Calculated properties

crystal, symmetry, case, theory, remark, result
La3Fe2Ge7, Cmmm, -, r2SCAN, -, g(E_F) 0.50 per eV per atom
Tl2ScNpS4, P2/m, -, HSE06, -, computed band gap E_g 1.02 eV
LaAs2P, Pm, -, r²SCAN + spin-orbit coupling, "The undoped crystal's own electrons and holes change the coefficient by 10 μV/K or more up to 10¹⁹ per cm³ at 300 K, up to 10²⁰ at 600 K and up to 10²¹ at 900 K, and the second set's often at heavier doping and lower temperature too. Those values, of which some even have their sign reversed, hang on the overlap, and on giving electrons and holes the same relaxation time. r2SCAN can close a real gap. HSE06 gives these bands no gap", "σ/τ (undoped, best-conducting axis, 300 K) 4.9 ×10¹⁸ per Ω m s; σ/τ (undoped, best-conducting axis, 600 K) 13 ×10¹⁸ per Ω m s; σ/τ (undoped, best-conducting axis, 900 K) 26 ×10¹⁸ per Ω m s; undoped electrical conductivity over relaxation time along the second principal axis at 300 K 2.8 ×10¹⁸ per Ω m s; undoped electrical conductivity over relaxation time along the second principal axis at 600 K 8.5 ×10¹⁸ per Ω m s; undoped electrical conductivity over relaxation time along the second principal axis at 900 K 15 ×10¹⁸ per Ω m s"
MgVI4, R-3m, -, PET-OMat-S+D3(BJ) (machine-learned potential), -, average volume per atom 32.2 Å3/atom
Sc5HfAl3, P6_3/mcm, -, r2SCAN, -, g(E_F) 0.88 per eV per atom
CaMg6Ga, Amm2, -, r2SCAN, -, L* (CIELAB colour) 93; CIELAB a* -1; yellowness (b*) 2; C* 2
C4H8Br2CdO4Pb2, P-1, -, r²SCAN+rVV10, -, effective mass of holes at an angle of 10° to [1−1−1] 1.8 m_0; effective mass of holes at an angle of 22° to [11−1] 5.9 m_0; effective mass of holes at an angle of 23° to [101] 8.0 m_0
Cs4Cl3Br, I4/mmm, "neutral point defect Vac_Cl (site 1 of 2), simulation box of 32 atoms", LDA, doubtful, total spin magnetic moment of the cell 0.500 μ_B; maximum site-projected spin moment 0.073 μ_B
SrMnIrO6, P312, -, r²SCAN+U, -, one-dimensional rms displacement of Sr atoms at 0 K 0.042 Å; one-dimensional rms displacement of Mn atoms at 0 K 0.037 Å; one-dimensional rms displacement of Ir atoms at 0 K 0.028 Å; one-dimensional rms displacement of O atoms at 0 K 0.056 Å
Ca2HfO4, Pbam, "point defect H_i, at the chemical potential limit most favorable to the defect", r²SCAN with HSE06 band edges, -, "E_f(q = +1, E_F = E_VBM) -1.65 eV; E_f(q = -1, E_F = E_VBM) 5.28 eV"
Zn2SnGeP4, I-4, -, r2SCAN, -, ion-clamped dielectric constant 10.6; vibrational part of the static dielectric constant 2.01; optical index n 3.25; birefringence 0.023; normal-incidence reflectance below the band gap 0.280; optical polarizability 30.9 Å³ per formula unit
Nb3Ru3Ge2Si, P31m, -, r2SCAN, -, distance between the nearest ruthenium and silicon atoms 2.44 Å; distance between the nearest ruthenium and germanium atoms 2.52 Å; distance between the nearest niobium and silicon atoms 2.69 Å
Ni2Ga2Sn, P-3m1, -3% biaxial strain in the (0001) plane, HSE06, -, min. optical phonon freq. at Γ (imag. as negative) 124.4 cm^-1
TaVSe3, C2/m, -, r²SCAN+rVV10, -, EFG tensor eigenvalue V_zz for Ta -20.1 ×10²¹ V/m²; Ta quadrupolar asymmetry parameter η_Q 0.67; absolute value of the nuclear quadrupole coupling constant of tantalum 1539 MHz; frequency of the uppermost Ta NQR line 314 MHz; EFG tensor eigenvalue V_zz for V -3.95 ×10²¹ V/m²; V quadrupolar asymmetry parameter η_Q 0.90
FeGeMoO6, P4_2nm, for T = 300 K, r²SCAN+U, -, cubic anharmonic force as a percentage of the harmonic force at classical thermal displacements 13; four-phonon percentage of the total scattering rate of heat-carrying phonons 4; percent of lattice heat conduction due to interband phonon tunneling 5
Ag2HfBr6, P-31m, -, rVV10, -, elastic stiffness constant C44 3.42 GPa; highest Γ-point phonon frequency of the simulation cell 183.0 cm^-1; polycrystalline Poisson's ratio ν (Hill average) 0.357